DFT results

Calculations on Ta3Sb(PO4)6 [R3] with DFT (r2SCAN) yield a largest phonon frequency in the Brillouin zone of 1250 cm^-1, a ⟨ω_ph⟩ of 492 cm^-1, a Debye characteristic temperature from the first moment of the phonon spectrum of 944 K, a width of the largest phonon bandgap of 259 cm^-1, a zero-point energy correction of 91.5 meV atom⁻¹ and a constant-volume specific heat capacity at 298 K of 0.446 J/g·K.
With DFT (r2SCAN), we obtain for Th2N2Se [P-3m1] a largest phonon frequency in the Brillouin zone of 611 cm^-1, a highest longitudinal-optic mode frequency at the Brillouin zone centre of 610 cm^-1, a ⟨ω_ph⟩ of 249 cm^-1, a Debye characteristic temperature from the first moment of the phonon spectrum of 479 K, a width of the largest phonon bandgap of 47 cm^-1 and a zero-point energy correction of 46.4 meV atom⁻¹.
With DFT (r2SCAN), we obtain for Li₂SnS₃ [C2/c] a largest phonon frequency in the Brillouin zone of 384 cm^-1, a ⟨ω_ph⟩ of 208 cm^-1, a Debye characteristic temperature from the first moment of the phonon spectrum of 398 K, a width of the largest phonon bandgap of 0 cm^-1, a zero-point energy correction of 38.6 meV atom⁻¹ and a constant-volume specific heat capacity at 298 K of 0.596 J/g·K.
Calculations on D023 MnPd3 [I4/mmm] with DFT (r2SCAN) yield a largest phonon frequency in the Brillouin zone of 232 cm^-1, a ⟨ω_ph⟩ of 147 cm^-1, a Debye characteristic temperature from the first moment of the phonon spectrum of 281 K, a width of the largest phonon bandgap of 0 cm^-1, a zero-point energy correction of 27.3 meV atom⁻¹ and a constant-volume specific heat capacity at 298 K of 0.255 J/g·K.
Calculations on Ga₂CrMoO₆ [C2/c] with r2SCAN+U yield a largest phonon frequency in the Brillouin zone of 769 cm^-1, a highest longitudinal-optic mode frequency at the Brillouin zone centre of 767 cm^-1, a ⟨ω_ph⟩ of 396 cm^-1, a Debye characteristic temperature from the first moment of the phonon spectrum of 759 K, a width of the largest phonon bandgap of 16 cm^-1 and a zero-point energy correction of 73.6 meV atom⁻¹.
Calculations on barium hydride [Pnma] with DFT (r2SCAN) yield a largest phonon frequency in the Brillouin zone of 1027 cm^-1, a highest longitudinal-optic mode frequency at the Brillouin zone centre of 1027 cm^-1, a ⟨ω_ph⟩ of 501 cm^-1, a Debye characteristic temperature from the first moment of the phonon spectrum of 961 K, a width of the largest phonon bandgap of 372 cm^-1 and a zero-point energy correction of 93.2 meV atom⁻¹.
Calculations on indium arsenate [I4₁/amd] with DFT (r2SCAN) yield a largest phonon frequency in the Brillouin zone of 944 cm^-1, a highest longitudinal-optic mode frequency at the Brillouin zone centre of 927 cm^-1, a ⟨ω_ph⟩ of 388 cm^-1, a Debye characteristic temperature from the first moment of the phonon spectrum of 745 K, a width of the largest phonon bandgap of 240 cm^-1 and a zero-point energy correction of 72.2 meV atom⁻¹.
Calculations on La₂HfO₅ [Pnma] with DFT (r2SCAN) yield a largest phonon frequency in the Brillouin zone of 766 cm^-1, a highest longitudinal-optic mode frequency at the Brillouin zone centre of 755 cm^-1, a ⟨ω_ph⟩ of 299 cm^-1, a Debye characteristic temperature from the first moment of the phonon spectrum of 574 K, a width of the largest phonon bandgap of 60 cm^-1 and a zero-point energy correction of 55.7 meV atom⁻¹.
Calculations on Ba₂SrCaTe₄ [P2/m] with r2SCAN+rVV10 yield a largest phonon frequency in the Brillouin zone of 185 cm^-1, a highest longitudinal-optic mode frequency at the Brillouin zone centre of 185 cm^-1, a ⟨ω_ph⟩ of 95 cm^-1, a Debye characteristic temperature from the first moment of the phonon spectrum of 183 K, a width of the largest phonon bandgap of 0 cm^-1 and a zero-point energy correction of 17.7 meV atom⁻¹.
With DFT (r2SCAN), we obtain for La3NiAlS7 [P63] a largest phonon frequency in the Brillouin zone of 490 cm^-1, a highest longitudinal-optic mode frequency at the Brillouin zone centre of 488 cm^-1, a ⟨ω_ph⟩ of 200 cm^-1, a Debye characteristic temperature from the first moment of the phonon spectrum of 383 K, a width of the largest phonon bandgap of 68 cm^-1 and a zero-point energy correction of 37.2 meV atom⁻¹.
With DFT (r2SCAN), we obtain for LiEu₂(CN₂)I₃ [Fd3̄m] a largest phonon frequency in the Brillouin zone of 2072 cm^-1, a ⟨ω_ph⟩ of 282 cm^-1, a Debye characteristic temperature from the first moment of the phonon spectrum of 540 K, a width of the largest phonon bandgap of 727 cm^-1, a zero-point energy correction of 52.4 meV atom⁻¹ and a constant-volume specific heat capacity at 298 K of 0.262 J/g·K.
Experimentally, NbC0.5 (alloy, rhombic) has a Debye temperature of 662 K (calorimetric). Calculations on β-diniobium carbide with DFT (r2SCAN) yield a largest phonon frequency in the Brillouin zone of 666 cm^-1, a ⟨ω_ph⟩ of 331 cm^-1, a Debye characteristic temperature from the first moment of the phonon spectrum of 635 K, a width of the largest phonon bandgap of 238 cm^-1, a zero-point energy correction of 61.6 meV atom⁻¹ and a constant-volume specific heat capacity at 298 K of 0.298 J/g·K.
With DFT (r2SCAN), we obtain for Ti3Sn [Cmcm] a largest phonon frequency in the Brillouin zone of 269 cm^-1, a ⟨ω_ph⟩ of 180 cm^-1, a Debye characteristic temperature from the first moment of the phonon spectrum of 345 K, a width of the largest phonon bandgap of 0 cm^-1, a zero-point energy correction of 33.4 meV atom⁻¹ and a constant-volume specific heat capacity at 298 K of 0.356 J/g·K.
With r2SCAN+rVV10, we obtain for HfNBr [Pmmn] a largest phonon frequency in the Brillouin zone of 798 cm^-1, a highest longitudinal-optic mode frequency at the Brillouin zone centre of 703 cm^-1, a ⟨ω_ph⟩ of 278 cm^-1, a Debye characteristic temperature from the first moment of the phonon spectrum of 534 K, a width of the largest phonon bandgap of 146 cm^-1 and a zero-point energy correction of 51.8 meV atom⁻¹.
With DFT (r2SCAN), we obtain for Hf₂Mn [Fd3̄m] a largest phonon frequency in the Brillouin zone of 225 cm^-1, a ⟨ω_ph⟩ of 134 cm^-1, a Debye characteristic temperature from the first moment of the phonon spectrum of 256 K, a width of the largest phonon bandgap of 20 cm^-1, a zero-point energy correction of 24.9 meV atom⁻¹ and a constant-volume specific heat capacity at 298 K of 0.175 J/g·K.
Calculations on argyrodite Li₆O(PO₄)Br with DFT (r2SCAN) yield a largest phonon frequency in the Brillouin zone of 1087 cm^-1, a highest longitudinal-optic mode frequency at the Brillouin zone centre of 1084 cm^-1, a ⟨ω_ph⟩ of 420 cm^-1, a Debye characteristic temperature from the first moment of the phonon spectrum of 806 K, a width of the largest phonon bandgap of 276 cm^-1 and a zero-point energy correction of 78.1 meV atom⁻¹.
With DFT (r2SCAN), we obtain for half-Heusler HoNiSb a largest phonon frequency in the Brillouin zone of 192 cm^-1, a highest longitudinal-optic mode frequency at the Brillouin zone centre of 191 cm^-1, a ⟨ω_ph⟩ of 140 cm^-1, a Debye characteristic temperature from the first moment of the phonon spectrum of 269 K, a width of the largest phonon bandgap of 0 cm^-1 and a zero-point energy correction of 26.0 meV atom⁻¹.
Calculations on LaNb(PO₄)₂(SO₄) [Cc] with DFT (r2SCAN) yield a largest phonon frequency in the Brillouin zone of 1307 cm^-1, a highest longitudinal-optic mode frequency at the Brillouin zone centre of 1307 cm^-1, a ⟨ω_ph⟩ of 487 cm^-1, a Debye characteristic temperature from the first moment of the phonon spectrum of 934 K, a width of the largest phonon bandgap of 151 cm^-1 and a zero-point energy correction of 90.5 meV atom⁻¹.
Calculations on C₂₆H₂₀CoN₁₀S₂ [C2/m] with r2SCAN+rVV10 yield a largest phonon frequency in the Brillouin zone of 3275 cm^-1, a ⟨ω_ph⟩ of 1071 cm^-1, a Debye characteristic temperature from the first moment of the phonon spectrum of 2055 K, a width of the largest phonon bandgap of 1052 cm^-1, a zero-point energy correction of 199.2 meV atom⁻¹ and a constant-volume specific heat capacity at 298 K of 0.951 J/g·K.
With DFT (r2SCAN), we obtain for Cu₃NbTeSe₃ [R3m] a largest phonon frequency in the Brillouin zone of 319 cm^-1, a highest longitudinal-optic mode frequency at the Brillouin zone centre of 317 cm^-1, a ⟨ω_ph⟩ of 153 cm^-1, a Debye characteristic temperature from the first moment of the phonon spectrum of 293 K, a width of the largest phonon bandgap of 63 cm^-1 and a zero-point energy correction of 28.4 meV atom⁻¹.
Calculations on Sm₃MnGaS₇ [P6₃] with DFT (r2SCAN) yield a largest phonon frequency in the Brillouin zone of 393 cm^-1, a highest longitudinal-optic mode frequency at the Brillouin zone centre of 393 cm^-1, a ⟨ω_ph⟩ of 193 cm^-1, a Debye characteristic temperature from the first moment of the phonon spectrum of 370 K, a width of the largest phonon bandgap of 46 cm^-1 and a zero-point energy correction of 35.8 meV atom⁻¹.
With r2SCAN+U, we obtain for Li2CrCl4 [C2/c] a largest phonon frequency in the Brillouin zone of 386 cm^-1, a highest longitudinal-optic mode frequency at the Brillouin zone centre of 386 cm^-1, a ⟨ω_ph⟩ of 195 cm^-1, a Debye characteristic temperature from the first moment of the phonon spectrum of 373 K, a width of the largest phonon bandgap of 0 cm^-1 and a zero-point energy correction of 36.2 meV atom⁻¹.
Calculations on Sn₄S₅ [I4/m] with r2SCAN+rVV10 yield a largest phonon frequency in the Brillouin zone of 226 cm^-1, a ⟨ω_ph⟩ of 129 cm^-1, a Debye characteristic temperature from the first moment of the phonon spectrum of 248 K, a width of the largest phonon bandgap of 0 cm^-1, a zero-point energy correction of 24.0 meV atom⁻¹ and a constant-volume specific heat capacity at 298 K of 0.340 J/g·K.
Calculations on Co4Ga3Al [P4/mmm] with DFT (r2SCAN) yield a largest phonon frequency in the Brillouin zone of 384 cm^-1, a ⟨ω_ph⟩ of 217 cm^-1, a Debye characteristic temperature from the first moment of the phonon spectrum of 416 K, a width of the largest phonon bandgap of 0 cm^-1, a zero-point energy correction of 40.3 meV atom⁻¹ and a constant-volume specific heat capacity at 298 K of 0.384 J/g·K.